tetragonal SrMgCl₄ [No. 88]
functional: r2SCAN+rVV10
cell volume: 614.6 Å³
number of formula units Z: 4

orthorhombic BeCu₂SiSe₄ [No. 38]
functional: DFT (PBEsol)
cell volume: 312.6 Å³
number of atoms in the cell: 16